Simulation summary

- Zr$_2$PtNi$_2$ intermetallic (P4/mbm), Pd$_{Pt}$ defect, 1 in 6: HSE06 substitution energy 0.74 eV
- Pt2Ga3 (P-3m1): r2SCAN absorption of a small sphere in water (400 to 700 nm) 13 μm²/μm³, absorption of a small sphere in water (700 to 1350 nm) 7.1 μm²/μm³
- calcium chromium niobium oxide Ca$_2$CrNbO$_6$ (P2$_1$/c): GW (G0W0 from r2SCAN) calculated least direct gap 3.19 eV, calculated band gap with spin-orbit coupling 3.05 eV, quasiparticle weight at valence top 0.71, quasiparticle weight at conduction bottom 0.76
- β′-NbRu (101) grown on trigonal BaMg$_2$Sb$_2$ (10-11): r2SCAN+rVV10 (remark: this method failed a lab check: work of separation) work of separation 1.53 J/m²
- calcium chromium vanadium oxide Ca$_2$CrVO$_7$ (Cm): r2SCAN+U elastic constant (C44) 39.3 GPa, elastic constant (C55) 45.0 GPa, elastic constant (C66) 30.1 GPa, elastic constant (C15) -7.6 GPa, elastic constant (C25) 21.8 GPa, elastic constant (C35) 5.2 GPa
- K2Li2USe4 (C2/m): r2SCAN+rVV10 shifted to the HSE06 gap calculated onset above band gap 0.43 eV, onset of direct absorption at 10 per μm 3.18 eV, direct absorption at 589 nm 0.00 per μm, efficiency of an ideal solar cell 0.5 μm thick by direct absorption 7.5 %
- ZnAl$_2$SeS$_3$ (Cm): r2SCAN+D3(BJ) calculated band gap 3.02 eV
- lanthanum iridium aluminum silicide La$_2$Ir$_3$AlSi$_4$ (P-4m2): r2SCAN plasma frequency 4.09 eV, rms Fermi velocity 4.58 ×10⁵ m/s, resistivity times mean free path 14.3 ×10⁻¹⁶ Ω m², lowest plasma frequency 2.28 eV, highest plasma frequency 4.74 eV, resistivity times mean free path along best axis 11.0 ×10⁻¹⁶ Ω m²